DFT results

Calculations on Na3Sb(BO3)(PO4) (space group P21/m) with r2SCAN meta-GGA yield a B NQCC (absolute value) of 2.51 MHz, a highest ν_NQR(B) of 1.32 MHz, an EFG tensor eigenvalue Vzz for P of -2.92 ×10²¹ V/m² and a quadrupole asymmetry parameter for phosphorus of 0.04.

With r2SCAN meta-GGA, we obtain for Cu₂MnSiS₄ (space group Pmn2₁, #31) a Mn NQCC (absolute value) of 15.3 MHz, a highest ν_NQR(Mn) of 4.58 MHz, an EFG tensor eigenvalue Vzz for Si of 0.199 ×10²¹ V/m² and a quadrupole asymmetry parameter for silicon of 0.47.

With r2SCAN+rVV10, we obtain for α-HfNBr a N NQCC (absolute value) of 0.335 MHz, a highest ν_NQR(N) of 0.328 MHz, an EFG tensor eigenvalue Vzz for Br of -10.6 ×10²¹ V/m², a quadrupole asymmetry parameter for bromine of 0.20, a Br NQCC (absolute value) of 79.5 MHz and a highest ν_NQR(Br) of 40.0 MHz.

Calculations on ZnVAsO₆ (space group P3̄1c, #163) with r2SCAN meta-GGA yield a V NQCC (absolute value) of 3.22 MHz, a highest ν_NQR(V) of 0.689 MHz, an EFG tensor eigenvalue Vzz for As of 0.24 ×10²¹ V/m², a quadrupole asymmetry parameter for arsenic of 0.00, an As NQCC (absolute value) of 1.78 MHz and a highest ν_NQR(As) of 0.889 MHz.

With r2SCAN+rVV10, we obtain for C20H15BrN2OS (space group P-1) a S NQCC (absolute value) of 32.2 MHz, a highest ν_NQR(S) of 18.4 MHz, an EFG tensor eigenvalue Vzz for Br of 74.3 ×10²¹ V/m², a quadrupole asymmetry parameter for bromine of 0.08, a Br NQCC (absolute value) of 555 MHz and a highest ν_NQR(Br) of 278 MHz.

Calculations on Ru₂CuZn₉ (space group P4/mmm, #123) with r2SCAN meta-GGA yield a Cu NQCC (absolute value) of 1.84 MHz and a highest ν_NQR(Cu) of 0.920 MHz.

With r2SCAN meta-GGA, we obtain for Ba₂GdO₄ (space group I4/mmm, #139) a Gd NQCC (absolute value) of 223 MHz and a highest ν_NQR(Gd) of 112 MHz.

With r2SCAN meta-GGA, we obtain for HfZr₂Rh₂PdAl₃ (space group Amm2, #38) a Zr NQCC (absolute value) of 21.8 MHz, a highest ν_NQR(Zr) of 6.31 MHz, an EFG tensor eigenvalue Vzz for Rh of 17.5 ×10²¹ V/m², a quadrupole asymmetry parameter for rhodium of 0.02, an EFG tensor eigenvalue Vzz for Pd of 7.70 ×10²¹ V/m² and a quadrupole asymmetry parameter for palladium of 0.12.

With r2SCAN meta-GGA, we obtain for Ba₂Rh₅Sb₄ (space group Fmmm, #69) a Sb NQCC (absolute value) of 200 MHz and a highest ν_NQR(Sb) of 57.6 MHz.

With r2SCAN meta-GGA, we obtain for Cu2Au8Zn (space group C2/m) a Zn NQCC (absolute value) of 6.72 MHz and a highest ν_NQR(Zn) of 1.95 MHz.

With r2SCAN meta-GGA, we obtain for KCmS₄ (space group P4/nbm, #125) a S NQCC (absolute value) of 43.1 MHz and a highest ν_NQR(S) of 21.6 MHz.

With r2SCAN meta-GGA, we obtain for SrCdAsH (space group P6₃mc, #186) a H NQCC (absolute value) of 0.022 MHz and a highest ν_NQR(H) of 0.017 MHz.